First-principles data

formula & symmetry & theory & remark & result \\
\hline
ZrIrSb & F-43m & r2SCAN meta-GGA & signs depend on the cell's orientation & Pockels coefficient r41 -0.19 pm/V \\
PaOBr3 & C2/m & r2SCAN+rVV10 & - & formation energy relative to the convex hull 0.0 meV/atom; E_coh 5.10 eV per atom; ρ 5.62 g/cm3; formation energy E_f calculated with spin–orbit coupling (SOC) -2.292 eV per atom \\
CsNbS2 & P-6m2 & PET-OMat-S (machine-learned potential) & - & formation energy -1.04 eV per atom \\
Sn2CrTi5O & Cm & GGA-PBEsol & - & formation energy -0.83 eV per atom \\